DFT results

Ge2PBr (No. 31), 2D sheet, 2-layer slab / LDA / cleavage energy E_cl: 0.22 J m⁻²
vulcanite (CuTe) (No. 59), 2D sheet, 1 monolayer / PBE+D3(BJ) / cleavage energy E_cl: 0.60 J m⁻²
TiSnSe2Te2 (No. 6), 2D sheet, 1 monolayer / r2SCAN+D3(BJ) / cleavage energy E_cl: 0.32 J m⁻²
Pt4SeS7 (No. 156), 2D sheet, 1 monolayer / r2SCAN+D3(BJ) / cleavage energy E_cl: 0.42 J m⁻²